Simulation summary

amorphous Al₂O₃-HfO₂-MgO (molar ratio 44.9:34.8:20.3)
functional: r2SCAN+rVV10
remark: a learned potential made the glass
average BEC of Al: 2.83 e
average BEC of Hf: 4.48 e
average BEC of Mg: 2.11 e
average BEC of O: -2.01 e

monolayer SnS₂ on an Y(0001) electrode
functional: r2SCAN+rVV10
remark: the sheet didn't stay whole
unrelaxed W_sep: 9.269 J m-2
monolayer–substrate separation: 1.449 Å
contact work function: 3.331 eV
vacuum level shift on adding the 2D layer: 3.031 eV

Rb₂ClF₆ (#139)
functional: DFT (r2SCAN)
mean net atomic charge of Rb from Bader analysis: 0.92 e
mean net atomic charge of Cl from Bader analysis: 1.45 e
mean net atomic charge of F from Bader analysis: -0.55 e

Ag₂GaBS₄ (#82), V(Ga), in the growth that favours it most
functional: r2SCAN with HSE06 band edges
E_form at the VBM (q = +1): 1.03 eV
E_form at the VBM (q = -1): 2.80 eV
E_form at the VBM (q = -3): 5.53 eV